DFT results

formula, space group, theory, result
VWHfC3, P-3m1, optB88-vdW, conventional cell volume (12 atoms) 126.6 Å³
AlGaIn2S6, Cm, SevenNet-0 (machine-learned potential), volume of the conventional unit cell 432.3 Å³; number of atoms in the cell 20
strontium tellurite, Pnma, r²SCAN, cell volume (20 atoms) 346.0 Å³; volume per atom 17.30 Å³
Pt3C, P6_322, PBEsol, cell volume V 105.9 Å³; number of formula units Z 2; volume per atom 13.24 Å³